Computed values

1. BiIn in P6̄m2, #187: DFT-PBEsol volume of the conventional unit cell (Z = 1) 57.18 Å³
2. Rh₃La₄ in I4̄3d, #220: DFT-r2SCAN unit cell volume (Z = 4) 726.3 Å³
3. Sn₂GeC in P4̄m2, #115: SevenNet-l3i5 (machine-learned potential) cell volume 89.32 Å³, number of formula units Z 1
4. La₄SbP₂Se in P2/m, #10: DFT (LDA) unit cell volume (Z = 1) 225.1 Å³, volume per atom 28.14 Å³
5. HfSi₂ in Fddd, #70: DFT-PBE unit cell volume 391.0 Å³, number of atoms in the cell 24
6. AlNi₂W in Fm3̄m, #225: EAM (force field) unit-cell volume 219.4 Å³, number of atoms in the cell 16
7. InSc₃Te₆ in R3m, #160: rev-vdW-DF2 unit cell volume (hexagonal axes, 30 atoms) 905.8 Å³
8. GaZnMg₄ in P4/mmm, #123: DFT-r2SCAN unit cell volume 117.6 Å³, number of atoms in the cell 6